Simulation summary

Within r²SCAN+D3(BJ), C12H6Se6 (space group C2/c) (external pressure of 6 GPa) is found to have a dilatation ΔV/V of -21.87 %.
The (011) surface of Y2AlSi2 (space group Immm) (ending in YSi over Al) was studied in r2SCAN meta-GGA, where its E_vac − E_F equals 3.4 eV.
La2Mg4FeCu (space group Amm2) was studied in r2SCAN meta-GGA, where its compression modulus equals 46 GPa.
Gd3Fe3AlGa2 (space group Amm2) was studied in DFT (PBEsol) (remark: doubtful), where its N(E) within ~0.2 eV of E_F equals 1.062 states/eV per atom, its spin polarisation in the vicinity of the Fermi level equals -7.81 % and its maximum local spin moment equals 6.737 μ_B.
Within r2SCAN meta-GGA, Li6UZr2N6 (space group P-31m) is found to have an average volume per atom of 11 Å^3/atom.
Within r²SCAN+rVV10, the Nb2AlC (0001) (P6_3/mmc)/MgO (100) (Fm-3m) interface is found to have a shortest distance across the interface of 2.56 Å and an interface dipole (ID) of 2.67 eV.
Ba2NdSbO6 (space group Fm-3m) was studied in HSE06 hybrid DFT (remark: 4f levels left out), where its calculated smallest direct gap equals 5.71 eV, its bandgap calculated with spin–orbit coupling (SOC) equals 5.71 eV and its calculated minimum direct band gap with spin-orbit coupling equals 5.71 eV.
TiGaAl2 (space group P4/mmm) was studied in r2SCAN meta-GGA, where its ΔE_f equals -0.4 eV per atom.
CoH10As4O16 (space group P-1) was studied in HSE06 hybrid DFT, where its largest sphere-integrated Co moment magnitude equals 2.63 μ_B.
Within HSE06 hybrid DFT, a carbon substitutional on nitrogen in Hf2ON2 (space group I4/mmm) is found to have a (0/1+) defect level above the top of the valence band of 0.42 eV, a (0/1+) defect level below the bottom of the conduction band of 2.61 eV, a (1−/0) defect level above the top of the valence band of 1.06 eV and a (1−/0) defect level below the bottom of the conduction band of 1.96 eV.
MoGe2 (space group Pnma) (at 600 K) was studied in r2SCAN meta-GGA, where its frequency at 50% cumulative lattice thermal conductivity equals 99 cm⁻¹ and its frequency at 90% cumulative lattice thermal conductivity equals 205 cm⁻¹.
Within r2SCAN meta-GGA, Sr4Au3Bi (space group I4/mmm) is found to have a Sr-4d N(E_F) per eV per Sr atom of 0.63, an Au-5d N(E_F) per eV per Au atom of 0.036, a Bi-6s N(E_F) per eV per Bi atom of 0.025 and a Bi-6p N(E_F) per eV per Bi atom of 0.28.
Cd6FeO8 (space group I4/mmm) was studied in r²SCAN+U, where its ΔE_f equals -1.3 eV per atom.
MgCdSe2 (space group Pmc2_1) (T = 300 K) was studied in r²SCAN+rVV10, where its force from third-order IFCs as % of that from second-order IFCs at classical thermal displacements equals 23, its 4ph percentage of the scattering rate of heat-carrying modes equals 22 and its coherences' conductivity κ_C as a percentage of total lattice thermal conductivity equals 1.
Within r²SCAN with HSE06 band edges, a lanthanum substitutional on silicon in 4H-silicon carbide (Wyckoff site 2a, (x, y, z) = (0, 0, 0), atomic chemical potentials minimizing the defect formation energy) is found to have a midgap formation energy of 6.01 eV.
the (1 0 0) orthorhombic LuGaO3 surface (film thickness 8.3 Å) was studied in HISS, where its valence band maximum below the vacuum level equals 7.8 eV.